r2SCAN+rVV10 predicts that Cs₂Pb₂Sn₂O₇ (P3̄m1) has a ¹¹⁹Sn QS of 0.91 mm/s.